compound  space group  theory  result
α-FeF3  -  r2SCAN+U  cell volume (hexagonal axes) 307.7 Å³; number of formula units Z 6
LaZn2In  Pmma, #51  SevenNet-l3i5 (machine-learned potential)  conventional cell volume (8 atoms) 180.4 Å³; volume per atom 22.54 Å³
HfTe  P-3m1, #164  r2SCAN+D4  volume of the conventional unit cell 279.8 Å³; number of formula units Z 6
Al2InGaNSb3  Amm2, #38  vdW-DF2  cell volume V (16 atoms) 492.7 Å³
Hf2PtSe4TeS  Cm, #8  r2SCAN+D3(BJ)  cell volume 434.6 Å³; number of formula units Z 2
LuScSb  I4/mmm, #139  SCAN+rVV10  conventional cell volume 286.6 Å³; number of atoms in the cell 12
β-Sr2SiO4  P2_1/c, #14  HSE  unit cell volume 394.5 Å³; number of atoms in the cell 28
BaRu2Zn9  I41/amd  r2SCANh  conventional cell volume (48 atoms) 801.1 Å³
CoPd3Ni3  R3m, #160  MACE-MPA-0 (machine-learned potential)  unit cell volume (hexagonal axes, Z = 3) 275.2 Å³
fct CoPt  -  SevenNet-0 (machine-learned potential)  volume of the conventional unit cell (2 atoms) 27.16 Å³; volume per atom 13.58 Å³
Cs3As  P6_3cm, #185  RPBE  conventional cell volume (24 atoms) 1344 Å³
Nd2Co2In  P4/mbm, #127  r²SCAN  unit cell volume 223.4 Å³; number of atoms in the cell 10; volume per atom 22.34 Å³
K2La2Sb2O  Imm2, #44  MACE-MPA-0 (machine-learned potential)  unit cell volume (Z = 2) 422.9 Å³; volume per atom 30.21 Å³
In5GaS8  I-4  r²SCAN  conventional cell volume 656.3 Å³; number of formula units Z 2
Sb2AlNAs2  P-3m1  WC  cell volume V (Z = 1) 112.6 Å³; volume per atom 18.76 Å³
2H-SiC  P6_3mc, #186  Tersoff (force field)  unit cell volume (4 atoms) 41.42 Å³; volume per atom 10.36 Å³
LiSi2P3  Cmc21  r²SCAN  unit cell volume 458.9 Å³; number of formula units Z 4; volume per atom 19.12 Å³
HfReS2Se2  P3m1  PBE+D3(BJ)  unit-cell volume 122.9 Å³; number of formula units Z 1
Pd2Si  Fm-3m, #225  MACE-MPA-0 (machine-learned potential)  volume of the unit cell (Z = 4) 188.4 Å³
tetragonal SiS2  I-42d  GGA-PBEsol  cell volume V 260.5 Å³; number of atoms in the cell 12; volume per atom 21.71 Å³
Cs2Ni2CoS4  Fmmm, #69  r²SCAN  unit cell volume (Z = 4) 884.4 Å³
Lu2C3N6  R32  r²SCAN  unit cell volume (hexagonal axes, Z = 3) 500.4 Å³; volume per atom 15.16 Å³
SrAg2Sn2  I4/mmm, #139  r2SCAN+rVV10  unit cell volume 252.0 Å³; number of atoms in the cell 10
LiCu2Zn  Fm-3m  PET-OMAD-S (machine-learned potential)  unit cell volume 192.9 Å³; number of formula units Z 4
Heusler Ni2VSn  -  rev-vdW-DF2  volume of the conventional unit cell (16 atoms) 217.6 Å³
Zr2Pd4Al3  C2/m, #12  r²SCAN  volume of the unit cell 301.9 Å³; number of formula units Z 2; volume per atom 16.77 Å³
La2NiTiO6  P21/c  HSE  unit-cell volume 241.7 Å³; number of formula units Z 2; volume per atom 12.08 Å³
Pb5Au2O8  I4/mmm, #139  GGA-PBEsol  cell volume (30 atoms) 467.2 Å³
La4Ni3O8  I4/mmm, #139  r2SCAN+U  volume of the unit cell 415.8 Å³; number of atoms in the cell 30
CaPr2Te4  I-42d, #122  r2SCAN+rVV10  volume of the unit cell 881.4 Å³; number of atoms in the cell 28
MgPbS2  P4/mmm, #123  LAK  unit cell volume 95.22 Å³; number of formula units Z 1
YFe3GaBi  P-6m2  GGA-PBEsol  volume of the unit cell (Z = 1) 102.4 Å³